{"compound": "Rb₃Bi₂PaO₉", "space_group": "P3̄m1, No. 164", "method": "DFT-r2SCAN", "energy above hull [meV/atom]": 30, "cohesive energy [eV/atom]": 4.53, "density [g/cm³]": 7.46, "formation energy with spin-orbit coupling [eV/atom]": -1.890}